Calculated properties

crystal, symmetry, theory, remark, magnetic moment [μB per formula unit]
V3CrSe8, P-3m1, r2SCAN+rVV10, doubtful: two programs disagree under rVV10; another spin order may be lower, 5.50
HgSbF4, P1, DFT-r2SCAN, -, 0.00
LiGaSn2, I41/amd, DFT-r2SCAN, -, 0.00
Re3Os4Pd, P-6m2, DFT-PBE, -, 0.00
YTiSi, P4/nmm, DFT-PBE, -, 0.17
Fe2Pt3, Fdd2, mBEEF, -, 7.73
Hf15Te16, I4mm, r2SCAN+rVV10, -, 0.00
TaV14Mo, Cmmm, DFT-r2SCAN, -, 0.00
CoNiPd, C2/m, DFT-r2SCAN, -, 3.04
ZrSn2O6, P21/c, r2SCAN+rVV10, -, 0.00
Al6Si6B7N7Se6, P3, r2SCAN+rVV10, -, 0.00
MgAl2H8, P1, r2SCAN+rVV10, -, 0.00
Cu7Ge8Sb5S24, P1, optB86b-vdW, -, 0.00
YZrRh2, Fm-3m, DFT-r2SCAN, -, 0.00
AgAuS, Fd-3m, r2SCAN+rVV10, -, 0.00
ScTcC2, P63/mmc, DFT-r2SCAN, -, 0.00
Mn5GaSe8, F-43m, DFT-r2SCAN, -, 11.99
TiV14Mo, Cmmm, DFT-r2SCAN, -, 0.00
LaRuO4F, C2/m, DFT-r2SCAN, -, 0.00
Ti2WGa, P4/mmm, DFT-r2SCAN, -, 0.00
AlB2-type YB2, P6/mmm, DFT-r2SCAN, -, 0.00
CaRhO3, P21/m, DFT-r2SCAN, the magnetic order is undecided, 1.0
CePt, Pm-3m, DFT-PBEsol, -, 0.76
KMnBiCl6, P312, r2SCAN0, another spin order may be lower, 5.00
Mn2STe, I-42d, DFT-PBEsol, not the ground state, 9.51
CdBeTe2, P-4m2, DFT-r2SCAN, -, 0.00
PbIn2NpCl8, P2/m, r2SCAN+U, -, 0.00
CoPt3Sn2Se12, P2, r2SCAN+rVV10, -, 0.00
Ca2FeO3, Immm, r2SCAN-L, another spin order may be lower, 2.60
HfTiN2, P4/mmm, DFT-r2SCAN, -, 0.00
LuPtB, Pnma, DFT-PBE, -, 0.00
Ti2Mo2CN3, P3m1, rev-vdW-DF2, doubtful; another spin order may be lower, 0.89